Computed values

We ran r²SCAN+rVV10 on C15H14FNO2 (C2) and found that its energy above hull is 245 meV/atom, its cohesive energy is 5.02 eV/atom and its density is 1.43 g/cm³.
We ran r²SCAN+rVV10 on Bi3Se4Br (#12) and found that its energy above hull is 4 meV/atom, its cohesive energy is 3.00 eV/atom, its density is 7.37 g/cm³ and its formation energy with spin-orbit coupling is -0.416 eV/atom.
When CaBiS2Cl (#12) is calculated with r²SCAN+rVV10, the energy above hull is 21 meV/atom, the cohesive energy is 3.99 eV/atom, the density is 4.45 g/cm³ and the formation energy with spin-orbit coupling is -1.483 eV/atom.
We ran r²SCAN+U on Na2MnSiO4 (#7) and found that its energy above hull is 0.0 meV/atom and its density is 3.06 g/cm³.
We ran r2SCAN on K2PuO2F4 (#12) and found that its energy above hull is 17 meV/atom, its cohesive energy is 4.65 eV/atom, its density is 4.90 g/cm³ and its formation energy with spin-orbit coupling is -3.115 eV/atom.
When LiCm2OsO6 (#14) is calculated with r2SCAN, the energy above hull is 0.0 meV/atom, the cohesive energy is 6.02 eV/atom, the density is 10.93 g/cm³, the net moment is 11 μB per formula unit and the formation energy with spin-orbit coupling is -2.578 eV/atom.
When Tl3PmSe3 (thallium promethium selenide) (#11) is calculated with r²SCAN+rVV10 (remark: 4f levels left out), the energy above hull is 12 meV/atom, the density is 7.26 g/cm³ and the formation energy with spin-orbit coupling is -1.037 eV/atom.
When KMgCrBr6 (P-31c) is calculated with r²SCAN+U+rVV10, the energy above hull is 32 meV/atom and the density is 3.60 g/cm³.